First-principles data

- PbICl3 (space group C2/m): r²SCAN+rVV10 total magnetic moment 0.00 μB per formula unit
- trigonal Hf(SeO3)2 (space group P-3, no. 147): r²SCAN+rVV10 total spin moment 0.00 μB/formula unit
- cubic Sr2RuGaO6 (space group Fm-3m, no. 225): HSE12s (remark: not the ground state) net moment 3.0 μB/formula unit
- tetragonal Sc2Ni3CuSi4 (space group P-4m2, no. 115): DFT (r2SCAN) net magnetic moment 0.00 μB per formula unit
- MoIrPt7 (space group Fmm2): DFT (LDA) magnetic moment per formula unit 0.00 μB
- rhombohedral CoAlCr2O6 (space group R3, no. 146): r²SCAN+U total spin moment per formula unit 6.0 μB
- trigonal LiScPuCl6 (space group P-31c, no. 163): r²SCAN+U net moment per formula unit 6.00 μB
- tetragonal Sc4GeSe3 (space group I4/mmm, no. 139): DFT (r2SCAN) total spin moment 0.00 μB/formula unit